Simulation summary

* La2TiFeO6 (Fm-3m, no. 225): vdW-DF-cx (remark: another spin order may be lower) net magnetic moment 4.0 μB per formula unit
* LaRu3Ga2 (P6/mmm, no. 191): r2SCAN net magnetic moment 2.34 μB per formula unit
* NaMg2GaTe4 (I-4, no. 82): r2SCAN+rVV10 net magnetic moment 0.00 μB per formula unit
* Rb4Y2ZnHfO8 (Cmce): r2SCAN+rVV10 net magnetic moment 0.00 μB per formula unit
* NbMn4P2 (P4_2/mnm, no. 136): r2SCAN net magnetic moment 0.00 μB per formula unit
* Tl2MgVCl6 (P2_1/c, no. 14): r2SCAN+U net magnetic moment 0.00 μB per formula unit
* Na2NiO3 (Fddd, no. 70): r2SCAN+U net magnetic moment 0.00 μB per formula unit
* CLYC (caesium lithium yttrium chloride): r2SCAN+rVV10 net magnetic moment 0.00 μB per formula unit
* RhZnAl2 (P6_3/mmc, no. 194): r2SCAN net magnetic moment 0.00 μB per formula unit
* Fe4Co (I4/mmm, no. 139): r2SCAN net magnetic moment 12.42 μB per formula unit
* CuFeI3 (C222_1, no. 20): r2SCAN+rVV10 net magnetic moment 0.00 μB per formula unit
* HfCrB4 (Cmmm): r2SCAN net magnetic moment 0.00 μB per formula unit